First-principles data

formula	symmetry	system	functional	result	measured
potassium tetrafluorozincate	Fd-3m	-	r2SCAN	density 3.00 g/cc; cohesive energy per atom 3.71 eV/atom	-
Cl<sub>6</sub>CrLiTl<sub>2</sub>	P-3m1	-	r²SCAN+U	density 4.52 g/cc; energy relative to competing phases -9 meV atom⁻¹	-
hexagonal diamond silicon	P6<sub>3</sub>/mmc	-	r2SCAN	density 2.318 g/cc; average nearest-neighbor distance ⟨d<sub>NN</sub>⟩ 2.351 angstrom; cell length a 3.829 angstrom; lattice constant c 6.336 angstrom; d<sub>min</sub>(Si–any atom) 2.351 angstrom	a = 3.8, c = 6.28 Å (δ, hP4, metastable, decompressed from β-Si); Si (phase not stated): density = 2.33 g/cm³ (77 K)
LaMgZn<sub>2</sub>	Cmcm	-	r2SCAN	density 5.30 g/cc; energy relative to competing phases 40 meV atom⁻¹; cohesive energy per atom 2.45 eV/atom; density of states at the Fermi energy 0.78 per eV per atom	-
Ti2Co	I4/mcm	no spin	PBE	density 5.73 g/cc; cohesive energy per atom 5.46 eV/atom; density of states at the Fermi energy 1.37 per eV per atom	-
Mn<sub>2</sub>O<sub>5</sub>P	C2/c	-	r²SCAN+U	density 3.97 g/cc; energy relative to competing phases 21 meV atom⁻¹	-
CsHoS<sub>2</sub>	R-3m	-	r²SCAN+rVV10	density 5.33 g/cc; energy relative to competing phases -103 meV atom⁻¹	-
CaCdZn	Pnma	-	r2SCAN	density 5.16 g/cc; energy relative to competing phases 16 meV atom⁻¹; cohesive energy per atom 1.87 eV/atom; density of states at the Fermi energy 0.48 per eV per atom	-